First-principles data

Q: What does r2SCAN give for BN (F-43m)?
A: The unit cell volume (Z = 4) is 47.17 Å³.

Task: estimate the r2SCAN result for Sc2Ti2B5C (Cmcm).
Answer: unit cell volume 413.2 Å³, number of formula units Z 4 and volume per atom 10.33 Å³

Task: estimate the r²SCAN+rVV10 result for Tl3AsO3 (R3m).
Answer: unit cell volume (hexagonal axes, 21 atoms) 419.2 Å³

Task: estimate the TPSS result for α-ThSi2-type lanthanum digermanide.
Answer: unit cell volume (12 atoms) 288.7 Å³

Q: What does PET-OMAD-S (machine-learned potential) give for Ga3NBi2 (#123)?
A: The unit cell volume is 120.8 Å³ and the number of atoms in the cell is 6.

Q: What does PBE give for hafnium tungsten oxide (HfWO5) (#6)?
A: The unit cell volume (Z = 1) is 98.14 Å³.

Task: estimate the PBEsol result for intermetallic MoWNi6Ga4 (#139).
Answer: unit cell volume 291.6 Å³ and number of formula units Z 2

Q: What does HISS give for zirconium selenide (Zr2Se) (#194)?
A: The unit cell volume is 129.3 Å³ and the number of atoms in the cell is 6.

Q: What does optB88-vdW give for titanium difluoride (#160)?
A: The unit cell volume (hexagonal axes, 9 atoms) is 104.3 Å³.

Task: estimate the PBE result for rubidium europium fluoride (RbEuF3) (#62).
Answer: unit cell volume (20 atoms) 423.4 Å³

Q: What does AM05 give for Ni4GeSi3 (#146)?
A: The unit cell volume (hexagonal axes, 24 atoms) is 275.9 Å³.

Q: What does r²SCAN+rVV10 give for IrPbTe4 (P2/m)?
A: The unit cell volume (6 atoms) is 166.6 Å³.

Task: estimate the MS1 result for Heusler Ni2CuSn.
Answer: unit cell volume 204.4 Å³ and number of atoms in the cell 16

Task: estimate the r2SCAN result for potassium cobalt hydride (KCoH3) (#194).
Answer: unit cell volume (Z = 2) 123.2 Å³

Task: estimate the PBEsol result for sodium lithium bromide (NaLi3Br4) (#221).
Answer: unit cell volume 173.0 Å³ and number of atoms in the cell 8

Q: What does r2SCAN give for strontium molybdenum oxide (Sr2Mo2O5) (#139)?
A: The unit cell volume (54 atoms) is 738.7 Å³.

Task: estimate the HSE06+D3 result for ottemannite Sn2S3 (Pnma).
Answer: unit cell volume 445.2 Å³, number of atoms in the cell 20 and volume per atom 22.26 Å³

Task: estimate the PBEsol result for rubidium (#70).
Answer: unit cell volume (16 atoms) 1442 Å³

Task: estimate the r2SCAN result for intermetallic Y2NiGaSn5 (#38).
Answer: unit cell volume 428.6 Å³ and number of atoms in the cell 18

Task: estimate the PET-OMat-S (machine-learned potential) result for yttrium bismuth telluride (Y2BiTe) (#227).
Answer: unit cell volume (64 atoms) 1959 Å³

Q: What does PET-MAD-S 1.6 (machine-learned potential) give for Rb2Cd2PAs (#156)?
A: The unit cell volume is 203.6 Å³ and the number of formula units Z is 1.

Task: estimate the r2SCAN result for intermetallic ThMnRh2 (#225).
Answer: unit cell volume (16 atoms) 298.4 Å³ and volume per atom 18.65 Å³

Q: What does r2SCAN give for intermetallic RhPt (#166)?
A: The unit cell volume (hexagonal axes, Z = 3) is 87.06 Å³.

Q: What does PBE give for cesium silver oxide (CsAg3O2) (#164)?
A: The unit cell volume is 164.7 Å³, the number of atoms in the cell is 6 and the volume per atom is 27.44 Å³.